{"compound": "PtCaGeO6", "space_group": "No. 163", "system": "at 300 K", "method": "DFT (r2SCAN)", "median v_g of heat-carrying phonons along the direction of lowest κ [km s⁻¹]": 1.8, "median relaxation time τ of the heat carriers in the most thermally resistive direction [ps]": 15}
{"compound": "Cu3P2O8", "space_group": "No. 2", "system": "at 600 K", "method": "DFT (r2SCAN)", "median group velocity of heat-carrying phonons along the direction of highest thermal conductivity [km s⁻¹]": 2.4, "median relaxation time τ of the heat carriers in the direction of maximum thermal conductivity [ps]": 2.3}
{"compound": "Sn2Se3S", "space_group": "No. 6", "system": "at 300 K", "method": "r2SCAN+rVV10", "median v_g of heat-carrying phonons along the direction of lowest κ [km s⁻¹]": 1.2, "median relaxation time τ of the heat carriers in the most thermally resistive direction [ps]": 73}
{"compound": "Pt2GeO6", "space_group": "No. 12", "system": "at 600 K", "method": "r2SCAN+rVV10", "median group velocity of heat-carrying phonons along the direction of highest thermal conductivity [km s⁻¹]": 3.1, "median relaxation time τ of the heat carriers in the direction of maximum thermal conductivity [ps]": 11}
{"compound": "Ba2ZrTe2S2", "space_group": "I4/mmm", "system": "at 600 K", "method": "r2SCAN+rVV10", "median v_g of heat-carrying phonons along the direction of lowest κ [km s⁻¹]": 1.7, "median relaxation time τ of the heat carriers in the most thermally resistive direction [ps]": 7.9}
{"compound": "InYTeSe", "space_group": "No. 160", "system": "at 300 K", "method": "r2SCAN+rVV10", "median v_g of heat-carrying phonons along the direction of lowest κ [km s⁻¹]": 0.98, "median relaxation time τ of the heat carriers in the most thermally resistive direction [ps]": 10}
{"compound": "MnZnSi2O6", "space_group": "No. 15", "system": "at 600 K", "method": "r2SCAN+U", "median v_g of heat-carrying phonons along the direction of lowest κ [km s⁻¹]": 2.6, "median relaxation time τ of the heat carriers in the most thermally resistive direction [ps]": 4.2}
{"compound": "mackinawite (FeS)", "space_group": "P4/nmm", "system": "at 300 K", "method": "r2SCAN+rVV10", "median group velocity of heat-carrying phonons along the direction of highest thermal conductivity [km s⁻¹]": 2.3, "median relaxation time τ of the heat carriers in the direction of maximum thermal conductivity [ps]": 14}